RbInSnBr6 (space group P312); r2SCAN+rVV10; electric field gradient V_zz at Rb: -0.75 ×10²¹ V/m²; asymmetry parameter of the electric field gradient at Rb: 0.00; Rb quadrupolar coupling magnitude: 2.41 MHz; highest nuclear quadrupole resonance frequency of rubidium: 1.20 MHz; electric field gradient V_zz at In: -0.55 ×10²¹ V/m²; asymmetry parameter of the electric field gradient at In: 0.00
Ag5(AsO4)Se (space group P4/nmm); r²SCAN; electric field gradient V_zz at As: -0.38 ×10²¹ V/m²; asymmetry parameter of the electric field gradient at As: 0.00; As quadrupolar coupling magnitude: 2.84 MHz; highest nuclear quadrupole resonance frequency of arsenic: 1.42 MHz; electric field gradient V_zz at O: 10.9 ×10²¹ V/m²; asymmetry parameter of the electric field gradient at O: 0.11
SrLaAu10 (space group Pmmm); r²SCAN; electric field gradient V_zz at Sr: 6.25 ×10²¹ V/m²; asymmetry parameter of the electric field gradient at Sr: 0.10; Sr quadrupolar coupling magnitude: 46.1 MHz; highest nuclear quadrupole resonance frequency of strontium: 7.68 MHz; electric field gradient V_zz at La: 11.8 ×10²¹ V/m²; asymmetry parameter of the electric field gradient at La: 0.08
Ra2N2H (space group C2/c); r²SCAN; electric field gradient V_zz at H: -0.01 ×10²¹ V/m²
Ba6Bi2PTe (space group P2_1/c); r2SCAN+rVV10; electric field gradient V_zz at Bi: -14.2 ×10²¹ V/m²; asymmetry parameter of the electric field gradient at Bi: 0.88; Bi quadrupolar coupling magnitude: 145 MHz; highest nuclear quadrupole resonance frequency of bismuth: 22.6 MHz; electric field gradient V_zz at P: 1.34 ×10²¹ V/m²; asymmetry parameter of the electric field gradient at P: 0.89
Sr2FeRhO6 (space group Fm-3m); r2SCAN+U; electric field gradient V_zz at Sr: 0.00 ×10²¹ V/m²; electric field gradient V_zz at Fe: 0.00 ×10²¹ V/m²; electric field gradient V_zz at Rh: 0.00 ×10²¹ V/m²; electric field gradient V_zz at O: 9.42 ×10²¹ V/m²; asymmetry parameter of the electric field gradient at O: 0.00; O quadrupolar coupling magnitude: 5.83 MHz
ScRhPtGa (space group I-4m2); r²SCAN; electric field gradient V_zz at Ga: -0.37 ×10²¹ V/m²; asymmetry parameter of the electric field gradient at Ga: 0.00; Ga quadrupolar coupling magnitude: 1.54 MHz; highest nuclear quadrupole resonance frequency of gallium: 0.770 MHz
Ba2Cu3ScO6 (space group P4/mmm); r2SCAN+U; electric field gradient V_zz at Ba: 14.4 ×10²¹ V/m²; asymmetry parameter of the electric field gradient at Ba: 0.00; Ba quadrupolar coupling magnitude: 82.1 MHz; highest nuclear quadrupole resonance frequency of barium: 41.0 MHz; electric field gradient V_zz at Sc: 0.22 ×10²¹ V/m²; asymmetry parameter of the electric field gradient at Sc: 0.00
Pd12Au6In (space group R-3); r²SCAN; electric field gradient V_zz at In: -0.91 ×10²¹ V/m²; asymmetry parameter of the electric field gradient at In: 0.00; In quadrupolar coupling magnitude: 17.0 MHz; highest nuclear quadrupole resonance frequency of indium: 2.83 MHz
ScZnGa6 (space group Cmmm); r²SCAN; electric field gradient V_zz at Sc: -0.89 ×10²¹ V/m²; asymmetry parameter of the electric field gradient at Sc: 0.01; Sc quadrupolar coupling magnitude: 4.72 MHz; highest nuclear quadrupole resonance frequency of scandium: 1.01 MHz; electric field gradient V_zz at Zn: 6.34 ×10²¹ V/m²; asymmetry parameter of the electric field gradient at Zn: 0.06
Rh2AuAl (space group P4/mmm); r²SCAN; electric field gradient V_zz at Rh: 2.30 ×10²¹ V/m²; asymmetry parameter of the electric field gradient at Rh: 0.00; electric field gradient V_zz at Al: -0.09 ×10²¹ V/m²; asymmetry parameter of the electric field gradient at Al: 0.00; Al quadrupolar coupling magnitude: 0.321 MHz; highest nuclear quadrupole resonance frequency of aluminum: 0.096 MHz
Ca2LaPd4Ga2 (space group C2/m); r²SCAN; electric field gradient V_zz at Ca: -2.04 ×10²¹ V/m²; asymmetry parameter of the electric field gradient at Ca: 0.65; Ca quadrupolar coupling magnitude: 2.01 MHz; highest nuclear quadrupole resonance frequency of calcium: 0.412 MHz; electric field gradient V_zz at La: -13.2 ×10²¹ V/m²; asymmetry parameter of the electric field gradient at La: 0.35
Zr2PdN (space group Cmcm); r²SCAN; electric field gradient V_zz at N: 0.47 ×10²¹ V/m²; asymmetry parameter of the electric field gradient at N: 0.29; N quadrupolar coupling magnitude: 0.231 MHz; highest nuclear quadrupole resonance frequency of nitrogen: 0.190 MHz
Pd8CuAg2 (space group C2/m); r²SCAN; electric field gradient V_zz at Cu: 0.65 ×10²¹ V/m²; asymmetry parameter of the electric field gradient at Cu: 0.63; Cu quadrupolar coupling magnitude: 3.48 MHz; highest nuclear quadrupole resonance frequency of copper: 1.86 MHz; electric field gradient V_zz at Ag: -1.01 ×10²¹ V/m²; asymmetry parameter of the electric field gradient at Ag: 0.05
Rb5NbS4F2 (space group Amm2); r2SCAN+rVV10; electric field gradient V_zz at Nb: 1.97 ×10²¹ V/m²; asymmetry parameter of the electric field gradient at Nb: 0.78; Nb quadrupolar coupling magnitude: 15.3 MHz; highest nuclear quadrupole resonance frequency of niobium: 2.42 MHz; electric field gradient V_zz at F: -0.38 ×10²¹ V/m²; asymmetry parameter of the electric field gradient at F: 0.80
Ba2NiFe10Sn2O22 (space group P-3m1); r2SCAN+U; electric field gradient V_zz at Ba: -0.165 ×10²¹ V/m²; asymmetry parameter of the electric field gradient at Ba: 0.00; Ba quadrupolar coupling magnitude: 0.940 MHz; highest nuclear quadrupole resonance frequency of barium: 0.470 MHz; electric field gradient V_zz at Ni: 0.79 ×10²¹ V/m²; asymmetry parameter of the electric field gradient at Ni: 0.00